Computed values

## orthorhombic Sc5MgRu6 [Immm]
r2SCAN results
real part of the dielectric constant at a wavelength of 633 nm: -3.6
dielectric loss factor ε″ at 633 nm wavelength: 5.5

## P6/mmm NbAu2(11-20) on P21/m Zn3Mo2O9(001)
r2SCAN+rVV10 with HSE06 band edges results
remark: this method failed a lab check: a barrier's change between two metals on one substrate
electron barrier height: 1.63 eV
hole barrier height: 2.78 eV